Simulation summary

When Ba3In2NpO9 (space group P-3m1, No. 164) is calculated with r²SCAN shifted to the HSE06 gap, the direct absorption edge (α = 1 μm⁻¹) is 3.40 eV, the calculated absorption onset relative to the band gap is 0.16 eV, the direct absorption edge (α = 10 μm⁻¹) is 4.00 eV, the linear absorption coefficient (direct transitions, 589 nm) is 0.00 per μm and the maximum theoretical PV efficiency for a 0.5-micrometer-thick absorber (direct absorption only) is 1.7 %.